Computed values

rhombohedral calcium silver nitride Ca2AgN (R3m) by DFT (r2SCAN) -> mean Bader basin volume (Ca) 13.9 Å³, mean Bader basin volume (Ag) 34.0 Å³, mean Bader basin volume (N) 20.3 Å³
orthorhombic rubidium zinc selenide Rb2ZnSe2 (Ibam) by r²SCAN+rVV10 -> mean Bader basin volume (Rb) 29.8 Å³, mean Bader basin volume (Zn) 13.8 Å³, mean Bader basin volume (Se) 42.0 Å³
monoclinic La2PtAu2 intermetallic (C2/m) by DFT (r2SCAN) -> mean Bader basin volume (La) 22.2 Å³, mean Bader basin volume (Pt) 25.4 Å³, mean Bader basin volume (Au) 28.4 Å³
hexagonal SrLa4Si3O13 (P63) by DFT (r2SCAN) -> mean Bader basin volume (Sr) 16.0 Å³, mean Bader basin volume (La) 18.4 Å³, mean Bader basin volume (Si) 2.8 Å³, mean Bader basin volume (O) 15.2 Å³
Ti3Co2Sn3 (P-62m) by DFT (r2SCAN) -> mean Bader basin volume (Ti) 11.0 Å³, mean Bader basin volume (Co) 16.6 Å³, mean Bader basin volume (Sn) 23.1 Å³
cubic Nb6RuPd intermetallic (Pm-3) by DFT (r2SCAN) -> mean Bader basin volume (Nb) 15.8 Å³, mean Bader basin volume (Ru) 21.7 Å³, mean Bader basin volume (Pd) 20.8 Å³
rhombohedral Li2AgSbBr6 (R3) by r²SCAN+rVV10 -> mean Bader basin volume (Li) 3.9 Å³, mean Bader basin volume (Ag) 20.4 Å³, mean Bader basin volume (Sb) 20.7 Å³, mean Bader basin volume (Br) 35.6 Å³
CoNi3 (P63/mmc) by DFT (r2SCAN) -> mean Bader basin volume (Co) 10.3 Å³, mean Bader basin volume (Ni) 10.7 Å³
tetragonal Ba2OSe (I-42d) by r²SCAN+rVV10 -> mean Bader basin volume (Ba) 28.3 Å³, mean Bader basin volume (O) 19.2 Å³, mean Bader basin volume (Se) 42.4 Å³
tetragonal Y2RuSn intermetallic (P4/mmm) by DFT (r2SCAN) -> mean Bader basin volume (Y) 16.1 Å³, mean Bader basin volume (Ru) 27.0 Å³, mean Bader basin volume (Sn) 34.2 Å³
rhombohedral Sc3Ag2Zn7 intermetallic (R-3m) by DFT (r2SCAN) -> mean Bader basin volume (Sc) 12.7 Å³, mean Bader basin volume (Ag) 20.1 Å³, mean Bader basin volume (Zn) 17.5 Å³
GaH2(BH4) (C2/c) by r²SCAN+rVV10 -> mean Bader basin volume (Ga) 14.2 Å³, mean Bader basin volume (B) 3.6 Å³, mean Bader basin volume (H) 10.0 Å³
tetragonal CaCu2Al9 intermetallic (I41/amd) by DFT (r2SCAN) -> mean Bader basin volume (Ca) 14.5 Å³, mean Bader basin volume (Cu) 21.1 Å³, mean Bader basin volume (Al) 16.0 Å³
monoclinic rubidium potassium thallium fluoride RbK2TlF6 (P21/c) by DFT (r2SCAN) -> mean Bader basin volume (Rb) 26.3 Å³, mean Bader basin volume (K) 20.4 Å³, mean Bader basin volume (Tl) 15.2 Å³, mean Bader basin volume (F) 17.9 Å³
trigonal cesium cerium fluoride Cs2CeF6 (P-3m1) by DFT (r2SCAN) -> mean Bader basin volume (Cs) 34.6 Å³, mean Bader basin volume (Ce) 15.7 Å³, mean Bader basin volume (F) 17.0 Å³
HfV6Ge6 (P6/mmm) by DFT (r2SCAN) -> mean Bader basin volume (Hf) 14.6 Å³, mean Bader basin volume (V) 10.9 Å³, mean Bader basin volume (Ge) 18.7 Å³